Computed values

r2SCAN meta-GGA gives tetragonal intermetallic TiTa3Mo2 [P4/mmm] a number of 3d electrons per titanium atom in filled states of 2.8, a DOS-weighted average of E − E_F over occupied Ti 3d states of -1.14 eV, a number of 5d electrons per tantalum atom in filled states of 4.0, a DOS-weighted average of E − E_F over occupied Ta 5d states of -1.91 eV, a number of 4d electrons per molybdenum atom in filled states of 5.4 and a DOS-weighted average of E − E_F over occupied Mo 4d states of -2.03 eV.
r2SCAN+SOC gives tetragonal YMn2Al2C (yttrium manganese aluminum carbide) [P4/mmm] an orbital moment per C atom (M ∥ c) of -0.002 μ_B and an orbital moment per C atom (M ∥ a) of 0.001 μ_B.
r2SCAN meta-GGA predicts that hexagonal Zr3RhGa3Ge2 (zirconium rhodium gallium germanide) [P-62m] has a reflectivity (450 nm) of 50 %, a reflectivity (550 nm) of 48 %, a reflectivity (633 nm) of 53 % and a reflectivity (650 nm) of 53 %.
r2SCAN+rVV10 predicts that monoclinic C4H6ClN3Zn [P21/c] has a phonon free energy at 50 K of 195 meV/atom, a phonon free energy at 100 K of 193 meV/atom, a phonon free energy at 200 K of 186 meV/atom, a phonon free energy at 298 K of 175 meV/atom, a phonon free energy at 600 K of 119 meV/atom and a phonon free energy at 1000 K of 7 meV/atom.
r2SCAN+U predicts that monoclinic CsK4Pu3O12 (cesium potassium plutonium oxide) [C2/m] has an E_hull of 71 meV/atom and a density of 5.91 g/cc.
r2SCAN+rVV10 gives monoclinic C2H6Se6 [P21/c] (pressure: 2 GPa) a calculated bandgap energy of 0.2 eV.
r2SCAN+rVV10 gives amorphous Si71Y29 oxynitride with 39% N (remark: a learned potential made the glass; this method failed its lab check; its conductivities tend to be low) an Allen–Feldman thermal conductivity κ_AF at T = 100 K of 0.384 W/(m·K), an Allen–Feldman thermal conductivity κ_AF at T = 150 K of 0.549 W/(m·K), an Allen–Feldman thermal conductivity κ_AF at T = 200 K of 0.671 W/(m·K), an Allen–Feldman thermal conductivity κ_AF at T = 250 K of 0.761 W/(m·K), an Allen–Feldman thermal conductivity κ_AF at T = 400 K of 0.921 W/(m·K) and an Allen–Feldman thermal conductivity κ_AF at T = 500 K of 0.978 W/(m·K).
r2SCAN+SOC gives hole-type charge carriers in orthorhombic cesium hydroxide (CsOH) [Pnma] a thermoelectric power at 600 K and a carrier density of 1e+18 cm⁻³ of 880 uV/K, a thermoelectric power at 600 K and a carrier density of 1e+19 cm⁻³ of 681 uV/K, a thermoelectric power at 600 K and a carrier density of 1e+20 cm⁻³ of 483 uV/K and a thermoelectric power at 600 K and a carrier density of 1e+21 cm⁻³ of 285 uV/K.
r2SCAN meta-GGA gives BaSrCa2In4 [R-3m] a ΔH_f of -0.5 eV/atom.
r2SCAN meta-GGA gives MgAl2O4 [I-42d] a density of 2.60 g/cc and a cohesive energy E_c of 5.94 eV/atom. Experimentally, MgAl2O4 (Fd-3m) has a cohesive energy of 6.101 eV per atom. Experimentally, MgAl2O4 (spinel, Fd-3m) has a density of 3.6 g/cm³ (298 K).
r2SCAN+rVV10 and r2SCAN gives orthorhombic NaInBr4 (sodium indium bromide) [P212121] an effective e_33 along the optimum direction of 0.09 C m⁻², a magnitude of d_h of 0.0 pC/N, a longitudinal g_max of 115 mV m/N, a max. thickness-mode k² of 0.6 %, a thin-film piezo coefficient e31f (max.) of 0.17 C m⁻² and a maximum piezoelectric energy-harvesting figure of merit (FOM) of 0.45 GPa.
r2SCAN meta-GGA gives ScTa3C4 [Cmmm] a shear modulus μ of 222 GPa, a Young's modulus of 533 GPa, a transverse contraction ratio of 0.20, a density of 11.7 g/cc, a bulk modulus of 296 GPa and a universal anisotropy factor A_U of 0.09.
optB86b-vdW gives monoclinic HfGe3O8 [Cc] (remark: doubtful: it includes the strain energy of another functional's geometry) an energy relative to the P2 ordering of 5.320 meV/atom.
r2SCAN+rVV10 gives LiSiTe2 [P-1] an E_hull of 0.0 meV/atom, a cohesive energy E_c of 3.38 eV/atom, a density of 4.39 g/cc and a heat of formation with spin-orbit effects included of -0.514 eV/atom.
r2SCAN meta-GGA predicts that orthorhombic intermetallic Zr8Co3Zn [C222] has an electric field gradient V_zz at Zn of 1.37 ×10²¹ V/m², an EFG asymmetry parameter η at the Zn site of 0.73, a size of the Zn NMR quadrupolar coupling C_Q of 4.03 MHz and a highest-frequency Zn NQR line of 1.12 MHz.
DFT-LDA gives hexagonal intermetallic CaAl [P63/mmc] (remark: doubtful) an electronic density of states near the Fermi level (within about 0.2 eV) of 0.618 states/eV per atom.